[r²SCAN] rock-salt MgSe (Fm-3m): total energy with respect to the NiAs structure type = -11.44 meV/atom